Calculated properties

N12-SX gives Hf2CuGa (space group Fm-3m) a calculated VBM–CBM gap of 0.0 eV.
DFT-r2SCAN predicts that SmRh₂Ge₂ (space group I4/mmm) has a DOS at the Fermi level of 0.52 per eV per atom.
DFT-r2SCAN gives TiNi₂Pd₆ (space group C2/m) a principal EFG component V_zz at the Ti site of -1.43 ×10²¹ V/m², an EFG asymmetry parameter η at the Ti site of 0.28, a Ti quadrupolar coupling constant C_Q (absolute value) of 8.54 MHz, a highest Ti NQR frequency of 1.82 MHz, a principal EFG component V_zz at the Ni site of -1.83 ×10²¹ V/m² and an EFG asymmetry parameter η at the Ni site of 0.09.
DFT-HSE06 gives CaCuIrO₅ (space group P1) a calculated VBM–CBM gap of 0.5 eV.